O5Pt2W (Pm, no. 6) by r2SCAN meta-GGA → total magnetic moment per formula unit 0.00 μB